Simulation summary

1. tetragonal FePdPt (#107): r2SCAN with spin-orbit coupling, self-consistent self-consistent r2SCAN magnetocrystalline anisotropy constant K 2.63 MJ/m³, E$_{MCA}$ per magnetic atom (self-consistent r2SCAN+SOC) 0.701 meV